Formula  Symmetry  Functional  Remark  Result
V2Pt5NiSi8  Pm  r²SCAN  another spin order may be lower  net moment per formula unit 3.65 μB
Tl$_{31}$Cu(P$_2$O$_7$)$_8$  P3, no. 143  r²SCAN  -  total spin moment 0.00 μB/formula unit
Hg$_2$In$_4$O$_2$S$_5$Cl$_2$  Pm, no. 6  r2SCAN+rVV10  -  total spin moment 0.00 μB/formula unit
Y-124 (Y-124)  -  SCAN  in its own antiferromagnetic order  M$_{tot}$ per f.u. 0.00 μB
Cs$_2$SiP$_2$  Ibam, no. 72  r2SCAN+rVV10  -  magnetic moment 0.00 μB per formula unit
FeCd$_2$  Cmcm, no. 63  LDA  another spin order may be lower  magnetic moment 2.41 μB/formula unit
alluaudite-type NaCdIn$_2$(PO$_4$)$_3$  -  r2SCAN+rVV10  -  magnetic moment per formula unit 0.00 μB
Rb$_2$CuO$_2$  Immm, no. 71  r²SCAN  -  net magnetic moment 0.00 μB/formula unit
YbPtZn  Pnma, no. 62  r²SCAN  -  magnetic moment 0.00 μB/formula unit
orthorhombic copper(II) tantalate  Pmmm, no. 47  r2SCAN+U  -  net magnetic moment 0.00 μB per formula unit
antimony(III) bromide (SbBr$_3$)  P6$_3$/mmc, no. 194  r2SCAN+D4  -  magnetic moment 0.00 μB per formula unit
BaAg(CO$_3$)$_2$  C2/c, no. 15  r²SCAN  -  net moment per formula unit 0.00 μB
LaCo$_2$AlC  Cmcm, no. 63  r²SCAN  -  magnetic moment 0.00 μB per formula unit
Cs$_2$AcPuO$_6$  Fm$\bar{3}$m, no. 225  r²SCAN  -  M$_{tot}$ per f.u. 0.00 μB
AgSc$_4$InS$_8$  F$\bar{4}$3m, no. 216  PBEsol  -  net moment 0.00 μB/formula unit
Cu$_3$Mn$_4$IrO$_{12}$  P1, no. 1  r²SCAN  the magnetic order is undecided  total spin moment 4.0 μB per formula unit
Na$_2$Pb$_2$TeSe$_2$  R3m, no. 160  r2SCAN+rVV10  -  magnetic moment 0.00 μB per formula unit
CaNi4Zn  F-43m  PBEsol  -  magnetic moment 0.00 μB per formula unit
Fe$_7$Si  I4/mmm, no. 139  HSE03  -  total spin moment 18.58 μB/formula unit
Mg2TaBO6  Pnma  r²SCAN  -  total spin moment 0.00 μB/formula unit
hexagonal perovskite rubidium nickel trichloride  -  r2SCAN+U+rVV10  -  magnetic moment 0.00 μB/formula unit
Ba3Cr2WO9  P63/mmc  r²SCAN  -  magnetic moment 0.00 μB per formula unit
CrCuTe2  P4/mmm  r²SCAN  another spin order may be lower  magnetic moment 3.61 μB per formula unit
V$_2$MoFe  F$\bar{4}$3m, no. 216  mBEEF  doubtful; another spin order may be lower  total magnetic moment per formula unit 1.03 μB